First-principles data

r²SCAN + SOC gives holes in Ga3VO7 (R3m) a thermoelectric power (TEP) at 900 K with doping of 1e+18 per cubic centimetre of 840 μV/K, a thermoelectric power (TEP) at 900 K with doping of 1e+19 per cubic centimetre of 641 μV/K, a thermoelectric power (TEP) at 900 K with doping of 1e+20 per cubic centimetre of 443 μV/K and a thermoelectric power (TEP) at 900 K with doping of 1e+21 per cubic centimetre of 248 μV/K. r²SCAN + SOC gives electrons in NaNbS2 (P63/mmc) (remark: The undoped crystal's own electrons and holes change the coefficient by 10 μV/K or more up to 10¹⁹ per cm³ at 900 K, and the second set's often at heavier doping and lower temperature too. Those values hang on the gap, and on giving electrons and holes the same relaxation time. r2SCAN usually makes a gap too narrow. HSE06 gives these bands a gap of 1.12 eV) a thermoelectric power (TEP) at 900 K with doping of 1e+19 per cubic centimetre of -525 μV/K, a thermoelectric power (TEP) at 900 K with doping of 1e+20 per cubic centimetre of -345 μV/K and a thermoelectric power (TEP) at 900 K with doping of 1e+21 per cubic centimetre of -157 μV/K. r²SCAN + SOC predicts that p-type conduction in lithium triniobate (C2/c) has a thermoelectric power (TEP) at 900 K with doping of 1e+18 per cubic centimetre of 838 μV/K, a thermoelectric power (TEP) at 900 K with doping of 1e+19 per cubic centimetre of 640 μV/K, a thermoelectric power (TEP) at 900 K with doping of 1e+20 per cubic centimetre of 442 μV/K and a thermoelectric power (TEP) at 900 K with doping of 1e+21 per cubic centimetre of 247 μV/K. r²SCAN + SOC gives electrons in the conduction band of Ba2P7Cl (P2_1/m) a thermoelectric power (TEP) at 900 K with doping of 1e+18 per cubic centimetre of -662 μV/K, a thermoelectric power (TEP) at 900 K with doping of 1e+19 per cubic centimetre of -464 μV/K, a thermoelectric power (TEP) at 900 K with doping of 1e+20 per cubic centimetre of -271 μV/K and a thermoelectric power (TEP) at 900 K with doping of 1e+21 per cubic centimetre of -109 μV/K. r²SCAN + SOC predicts that electrons in the conduction band of BaSbO2Cl (Cmcm) has a thermoelectric power (TEP) at 900 K with doping of 1e+18 per cubic centimetre of -682 μV/K, a thermoelectric power (TEP) at 900 K with doping of 1e+19 per cubic centimetre of -483 μV/K, a thermoelectric power (TEP) at 900 K with doping of 1e+20 per cubic centimetre of -286 μV/K and a thermoelectric power (TEP) at 900 K with doping of 1e+21 per cubic centimetre of -100 μV/K. HSE06 hybrid DFT predicts that p-type conduction in rock-salt samarium bismuthide has a thermoelectric power (TEP) at 900 K with doping of 1e+18 per cubic centimetre of -11 μV/K, a thermoelectric power (TEP) at 900 K with doping of 1e+19 per cubic centimetre of -11 μV/K, a thermoelectric power (TEP) at 900 K with doping of 1e+20 per cubic centimetre of -9 μV/K and a thermoelectric power (TEP) at 900 K with doping of 1e+21 per cubic centimetre of 14 μV/K. r²SCAN + SOC predicts that p-type conduction in CuHg2GaSe4 (I-42m) (remark: The undoped crystal's own electrons and holes change the coefficient by 10 μV/K or more up to 10¹⁹ per cm³ at 300 K, up to 10²⁰ at 600 K and up to 10²⁰ at 900 K, and the second set's often at heavier doping and lower temperature too. Those values, of which some even have their sign reversed, hang on the gap, and on giving electrons and holes the same relaxation time. r2SCAN can close a real gap) has a thermoelectric power (TEP) at 900 K with doping of 1e+18 per cubic centimetre of -59 μV/K, a thermoelectric power (TEP) at 900 K with doping of 1e+19 per cubic centimetre of -37 μV/K, a thermoelectric power (TEP) at 900 K with doping of 1e+20 per cubic centimetre of 169 μV/K and a thermoelectric power (TEP) at 900 K with doping of 1e+21 per cubic centimetre of 162 μV/K. HSE06 + SOC predicts that p-type conduction in In3HfF7 (Cm) has a thermoelectric power (TEP) at 900 K with doping of 1e+18 per cubic centimetre of 739 μV/K, a thermoelectric power (TEP) at 900 K with doping of 1e+19 per cubic centimetre of 540 μV/K, a thermoelectric power (TEP) at 900 K with doping of 1e+20 per cubic centimetre of 342 μV/K and a thermoelectric power (TEP) at 900 K with doping of 1e+21 per cubic centimetre of 144 μV/K. r²SCAN + SOC gives p-type conduction in Ag2SiTe3 (Cc) (remark: The undoped crystal's own electrons and holes change the coefficient by 10 μV/K or more up to 10¹⁸ per cm³ at 600 K and up to 10¹⁹ at 900 K, and the second set's often at heavier doping and lower temperature too. Those values hang on the gap, and on giving electrons and holes the same relaxation time. r2SCAN usually makes a gap too narrow. HSE06 gives these bands a gap of 0.94 eV) a thermoelectric power (TEP) at 900 K with doping of 1e+18 per cubic centimetre of 38 μV/K, a thermoelectric power (TEP) at 900 K with doping of 1e+19 per cubic centimetre of 424 μV/K, a thermoelectric power (TEP) at 900 K with doping of 1e+20 per cubic centimetre of 273 μV/K and a thermoelectric power (TEP) at 900 K with doping of 1e+21 per cubic centimetre of 110 μV/K. r²SCAN + SOC predicts that p-type conduction in Ba3Hf2Se7 (I4/mmm) (remark: The undoped crystal's own electrons and holes change the coefficient by 10 μV/K or more up to 10¹⁸ per cm³ at 600 K and up to 10¹⁹ at 900 K, and the second set's often at heavier doping and lower temperature too. Those values, of which some even have their sign reversed, hang on the gap, and on giving electrons and holes the same relaxation time. r2SCAN usually makes a gap too narrow. HSE06 gives these bands a gap of 0.94 eV) has a thermoelectric power (TEP) at 900 K with doping of 1e+18 per cubic centimetre of -277 μV/K, a thermoelectric power (TEP) at 900 K with doping of 1e+19 per cubic centimetre of 168 μV/K, a thermoelectric power (TEP) at 900 K with doping of 1e+20 per cubic centimetre of 341 μV/K and a thermoelectric power (TEP) at 900 K with doping of 1e+21 per cubic centimetre of 179 μV/K. r²SCAN + SOC gives electrons in SrLaTa2O3N3 (P1) a thermoelectric power (TEP) at 900 K with doping of 1e+18 per cubic centimetre of -649 μV/K, a thermoelectric power (TEP) at 900 K with doping of 1e+19 per cubic centimetre of -453 μV/K, a thermoelectric power (TEP) at 900 K with doping of 1e+20 per cubic centimetre of -261 μV/K and a thermoelectric power (TEP) at 900 K with doping of 1e+21 per cubic centimetre of -103 μV/K. HSE06 + SOC gives holes in CuC2N3 (Cmcm) a thermoelectric power (TEP) at 900 K with doping of 1e+18 per cubic centimetre of 812 μV/K, a thermoelectric power (TEP) at 900 K with doping of 1e+19 per cubic centimetre of 614 μV/K, a thermoelectric power (TEP) at 900 K with doping of 1e+20 per cubic centimetre of 416 μV/K and a thermoelectric power (TEP) at 900 K with doping of 1e+21 per cubic centimetre of 224 μV/K. r²SCAN + SOC predicts that p-type conduction in CaRh2O4 (Pnma) (remark: The undoped crystal's own electrons and holes change the coefficient by 10 μV/K or more up to 10¹⁹ per cm³ at 900 K, and the second set's often at heavier doping and lower temperature too. Those values, of which some even have their sign reversed, hang on the gap, and on giving electrons and holes the same relaxation time. r2SCAN usually makes a gap too narrow. HSE06 gives these bands a gap of 2.76 eV; The holes are so heavy that they may hop rather than move in bands, which the calculation assumes) has a thermoelectric power (TEP) at 900 K with doping of 1e+18 per cubic centimetre of -139 μV/K, a thermoelectric power (TEP) at 900 K with doping of 1e+19 per cubic centimetre of 628 μV/K, a thermoelectric power (TEP) at 900 K with doping of 1e+20 per cubic centimetre of 461 μV/K and a thermoelectric power (TEP) at 900 K with doping of 1e+21 per cubic centimetre of 262 μV/K. r²SCAN + SOC gives p-type conduction in CdBeTe2 (I-42d) a thermoelectric power (TEP) at 900 K with doping of 1e+18 per cubic centimetre of 620 μV/K, a thermoelectric power (TEP) at 900 K with doping of 1e+19 per cubic centimetre of 422 μV/K, a thermoelectric power (TEP) at 900 K with doping of 1e+20 per cubic centimetre of 233 μV/K and a thermoelectric power (TEP) at 900 K with doping of 1e+21 per cubic centimetre of 91 μV/K. r²SCAN + SOC gives p-type conduction in HgGa2Se2 (R-3m) a thermoelectric power (TEP) at 900 K with doping of 1e+18 per cubic centimetre of 616 μV/K, a thermoelectric power (TEP) at 900 K with doping of 1e+19 per cubic centimetre of 418 μV/K, a thermoelectric power (TEP) at 900 K with doping of 1e+20 per cubic centimetre of 228 μV/K and a thermoelectric power (TEP) at 900 K with doping of 1e+21 per cubic centimetre of 96 μV/K. HSE06 + SOC predicts that electrons in the conduction band of Cu2ZnGeTe2S2 (C2) has a thermoelectric power (TEP) at 900 K with doping of 1e+18 per cubic centimetre of -534 μV/K, a thermoelectric power (TEP) at 900 K with doping of 1e+19 per cubic centimetre of -366 μV/K, a thermoelectric power (TEP) at 900 K with doping of 1e+20 per cubic centimetre of -186 μV/K and a thermoelectric power (TEP) at 900 K with doping of 1e+21 per cubic centimetre of -70 μV/K. r²SCAN + SOC predicts that holes in La3NbO7 (Cmcm) has a thermoelectric power (TEP) at 900 K with doping of 1e+18 per cubic centimetre of 763 μV/K, a thermoelectric power (TEP) at 900 K with doping of 1e+19 per cubic centimetre of 565 μV/K, a thermoelectric power (TEP) at 900 K with doping of 1e+20 per cubic centimetre of 368 μV/K and a thermoelectric power (TEP) at 900 K with doping of 1e+21 per cubic centimetre of 177 μV/K. r²SCAN + SOC gives electrons in the conduction band of CaHf(BO3)2 (R-3) a thermoelectric power (TEP) at 900 K with doping of 1e+18 per cubic centimetre of -783 μV/K, a thermoelectric power (TEP) at 900 K with doping of 1e+19 per cubic centimetre of -585 μV/K, a thermoelectric power (TEP) at 900 K with doping of 1e+20 per cubic centimetre of -387 μV/K and a thermoelectric power (TEP) at 900 K with doping of 1e+21 per cubic centimetre of -191 μV/K. r²SCAN + SOC gives electrons in In2SeS2 (I41md) a thermoelectric power (TEP) at 900 K with doping of 1e+18 per cubic centimetre of -479 μV/K, a thermoelectric power (TEP) at 900 K with doping of 1e+19 per cubic centimetre of -284 μV/K and a thermoelectric power (TEP) at 900 K with doping of 1e+20 per cubic centimetre of -117 μV/K. r²SCAN + SOC predicts that p-type conduction in Rb2(H3PO4)(SeO4) (Pc) (remark: The holes are so heavy that they may hop rather than move in bands, which the calculation assumes) has a thermoelectric power (TEP) at 900 K with doping of 1e+18 per cubic centimetre of 823 μV/K, a thermoelectric power (TEP) at 900 K with doping of 1e+19 per cubic centimetre of 624 μV/K, a thermoelectric power (TEP) at 900 K with doping of 1e+20 per cubic centimetre of 426 μV/K and a thermoelectric power (TEP) at 900 K with doping of 1e+21 per cubic centimetre of 227 μV/K. r²SCAN + SOC predicts that holes in Cu2SiTe2Se (Cmc21) (remark: The undoped crystal's own electrons and holes change the coefficient by 10 μV/K or more up to 10¹⁹ per cm³ at 600 K and up to 10²⁰ at 900 K, and the second set's often at heavier doping and lower temperature too. Those values, of which some even have their sign reversed, hang on the gap, and on giving electrons and holes the same relaxation time. r2SCAN usually makes a gap too narrow. HSE06 gives these bands a gap of 0.94 eV) has a thermoelectric power (TEP) at 900 K with doping of 1e+18 per cubic centimetre of -54 μV/K, a thermoelectric power (TEP) at 900 K with doping of 1e+19 per cubic centimetre of 77 μV/K, a thermoelectric power (TEP) at 900 K with doping of 1e+20 per cubic centimetre of 291 μV/K and a thermoelectric power (TEP) at 900 K with doping of 1e+21 per cubic centimetre of 131 μV/K. HSE06 + SOC gives p-type conduction in Cs4CaMg3F12 (R-3m) (remark: The holes are so heavy that they may hop rather than move in bands, which the calculation assumes) a thermoelectric power (TEP) at 900 K with doping of 1e+18 per cubic centimetre of 880 μV/K, a thermoelectric power (TEP) at 900 K with doping of 1e+19 per cubic centimetre of 682 μV/K, a thermoelectric power (TEP) at 900 K with doping of 1e+20 per cubic centimetre of 483 μV/K and a thermoelectric power (TEP) at 900 K with doping of 1e+21 per cubic centimetre of 285 μV/K. r²SCAN + SOC gives holes in CdSnAsP (R3m) (remark: The undoped crystal's own electrons and holes change the coefficient by 10 μV/K or more up to 10²⁰ per cm³ at 300 K, up to 10²⁰ at 600 K and up to 10²⁰ at 900 K, and the second set's often at heavier doping and lower temperature too. Those values, of which some even have their sign reversed, hang on the overlap, and on giving electrons and holes the same relaxation time. r2SCAN can close a real gap. HSE06 gives these bands a gap of 0.05 eV) a thermoelectric power (TEP) at 900 K with doping of 1e+18 per cubic centimetre of -51 μV/K, a thermoelectric power (TEP) at 900 K with doping of 1e+19 per cubic centimetre of -45 μV/K, a thermoelectric power (TEP) at 900 K with doping of 1e+20 per cubic centimetre of 21 μV/K and a thermoelectric power (TEP) at 900 K with doping of 1e+21 per cubic centimetre of 90 μV/K. HSE06 + SOC gives holes in BaCaMgSbP (Cmc21) a thermoelectric power (TEP) at 900 K with doping of 1e+18 per cubic centimetre of 636 μV/K, a thermoelectric power (TEP) at 900 K with doping of 1e+19 per cubic centimetre of 444 μV/K, a thermoelectric power (TEP) at 900 K with doping of 1e+20 per cubic centimetre of 252 μV/K and a thermoelectric power (TEP) at 900 K with doping of 1e+21 per cubic centimetre of 101 μV/K.